{"compound": "ScFBrI", "space_group": "R3m", "method": "BEEF-vdW", "conventional cell volume (hexagonal axes) [Å³]": 305.1, "number of formula units Z": 3}
{"compound": "cobalt silicide Co2Si3", "space_group": "P-3m1", "method": "r²SCAN", "unit cell volume [Å³]": 57.82, "number of atoms in the cell": 5}
{"compound": "Zr2TiGeO8", "space_group": "Imm2", "method": "rigid-ion Morse (force field)", "cell volume V [Å³]": 274.5, "number of atoms in the cell": 24, "volume per atom [Å³]": 11.44}
{"compound": "KBaBi intermetallic", "space_group": "P-62m", "method": "PBEsol", "unit cell volume (9 atoms) [Å³]": 372.3}
{"compound": "TaHfMoRh", "space_group": "P4mm", "method": "vdW-DF3-opt2", "cell volume V [Å³]": 66.99, "number of formula units Z": 1}
{"compound": "molybdenum germanide MoGe", "space_group": "P6/mmm", "method": "optB88-vdW", "volume of the unit cell (Z = 3) [Å³]": 111.5, "volume per atom [Å³]": 18.59}
{"compound": "PdIrGeSi", "space_group": "Pmn21", "method": "PBEsol", "unit cell volume [Å³]": 119.3, "number of formula units Z": 2}
{"compound": "Zr7SrSbO16", "space_group": "P1", "method": "r2SCAN0", "unit cell volume [Å³]": 319.2, "number of atoms in the cell": 25}
{"compound": "Ta2CoAl intermetallic", "space_group": "Pmmm", "method": "PBEsol", "unit cell volume (4 atoms) [Å³]": 59.68}
{"compound": "MoSeS", "space_group": "P-3m1", "method": "r2SCAN+rVV10", "conventional cell volume [Å³]": 117.1, "number of atoms in the cell": 6}
{"compound": "Na4Co5S10", "space_group": "C2/m", "method": "r²SCAN", "volume of the unit cell [Å³]": 638.8, "number of formula units Z": 2}
{"compound": "CaAl2Si2O8 (CAS2)", "space_group": "P-3c1", "method": "r²SCAN", "unit cell volume [Å³]": 333.1, "number of atoms in the cell": 26}
{"compound": "cubic rubidium magnesium fluoride", "method": "PBE+D4", "conventional cell volume (Z = 1) [Å³]": 71.05, "volume per atom [Å³]": 14.21}
{"compound": "MoRu2Co", "space_group": "Pmm2", "method": "SOGGA", "volume of the unit cell [Å³]": 102.8, "number of atoms in the cell": 8}
{"compound": "Zr3CN2", "space_group": "Immm", "method": "PBEsol", "unit cell volume [Å³]": 145.5, "number of atoms in the cell": 12}
{"compound": "TiSeS", "space_group": "F-43m", "method": "r2SCAN+rVV10", "volume of the unit cell (48 atoms) [Å³]": 996.5, "volume per atom [Å³]": 20.76}